With r2SCAN, we obtain for Sr3BiO3Cl3 in Pnma a modulus of rigidity of 15.7 GPa, a Young's modulus E of 41.0 GPa, a negative ratio of transverse to axial strain of 0.31, a density of 4.64 g cm⁻³, a hydrostatic bulk modulus of 31.1 GPa and a Ranganathan–Ostoja-Starzewski anisotropy index of 1.1. Calculations on rock-salt KCl with r²SCAN+rVV10 yield a modulus of rigidity of 11 GPa and a Young's modulus E of 28 GPa. In experiments on it, the shear modulus is 10.2 GPa (polycrystal, 99% dense) and the Young's modulus is 24 GPa (298 K, forged single crystal).